DFT results

At the DFT-PBEsol level, Fe₃Ir [P6₃/mmc] shows a volume of the conventional unit cell (Z = 2) of 87.32 Å³ and a volume per atom of 10.91 Å³.
At the DFT-PBEsol level, Ga6SbPS4 [C2/m] shows a volume of the conventional unit cell (Z = 2) of 446.6 Å³.
At the PET-MAD-S 1.6 (machine-learned potential) level, KSnAs [P6₃mc] shows a conventional cell volume of 188.7 Å³ and a number of formula units Z of 2.
According to r2SCANh, SnGe₂O₆ [C2/c] has a cell volume V (36 atoms) of 474.8 Å³.
At the DFT-r2SCAN level, NiGa₂ZrN₄ [P31m] shows a unit cell volume (Z = 6) of 563.0 Å³ and a volume per atom of 11.73 Å³.
According to r2SCAN+U, CoAlF6 [Cmm2] has a cell volume V (Z = 4) of 406.4 Å³.
According to PET-MAD-S 1.6 (machine-learned potential), Ru₄Bi₇Pb [Cm] has a cell volume V (Z = 2) of 576.3 Å³ and a volume per atom of 24.01 Å³.
At the DFT-PBE level, K₄ZnAsP [R3m] shows a unit cell volume (hexagonal axes, Z = 3) of 754.7 Å³.
At the DFT-r2SCAN level, Ti3V2Ge3 [P63/mcm] shows a conventional cell volume of 242.2 Å³, a number of atoms in the cell of 16 and a volume per atom of 15.14 Å³.
At the PET-MAD-S 1.6 (machine-learned potential) level, beta-Li3N [P63/mmc] shows a volume of the unit cell (8 atoms) of 67.21 Å³ and a volume per atom of 8.402 Å³.
At the PET-OMat-S (machine-learned potential) level, MgCd₃Ga₅ [Fmm2] shows a cell volume V (36 atoms) of 743.3 Å³.
At the r2SCAN+D3(BJ) level, C₅N₄ [R3c] shows a unit cell volume (hexagonal axes) of 745.2 Å³ and a number of atoms in the cell of 54.
At the DFT-r2SCAN level, Sc5As3 [Pnma] shows a unit cell volume of 633.9 Å³, a number of formula units Z of 4 and a volume per atom of 19.81 Å³.
According to DFT-PBEsol, WV₂B₆ [P6/mmm] has a unit cell volume (9 atoms) of 72.28 Å³.
At the DFT-PBEsol level, BaIr [P6₃/mmc] shows a volume of the conventional unit cell (4 atoms) of 116.4 Å³.
According to rev-vdW-DF2, HfGeTe₄ [Cmc2₁] has a unit cell volume of 705.4 Å³ and a number of formula units Z of 4.
At the r2SCAN-L level, Sc6AsP2S3 [C2/m] shows a unit-cell volume (24 atoms) of 443.8 Å³.
According to DFT-PBEsol, AlIn₃N₄ [Pm-3m] has a volume of the unit cell of 93.45 Å³ and a number of formula units Z of 1.
At the DFT-HSE06 level, HfScCo [Ima2] shows a conventional cell volume of 217.7 Å³, a number of atoms in the cell of 12 and a volume per atom of 18.14 Å³.
At the DFT-HSE06 level, ZnPbSn₂S₂Se₂ [P2/m] shows a volume of the unit cell (Z = 1) of 199.4 Å³.
According to DFT-PBEsol, CoNi₂Be₂Si₂ [R-3m] has a unit-cell volume (hexagonal axes) of 216.9 Å³ and a number of atoms in the cell of 21.
At the r2SCAN+rVV10 level, BaTeS2 [P-421m] shows a conventional cell volume (Z = 2) of 215.2 Å³.
According to DFT-r2SCAN, Au4BSi [C2/m] has a unit cell volume of 207.5 Å³ and a number of formula units Z of 2.
According to DFT-PBEsol, ScCuSe₂ [C2/m] has a volume of the unit cell (Z = 4) of 317.8 Å³ and a volume per atom of 19.86 Å³.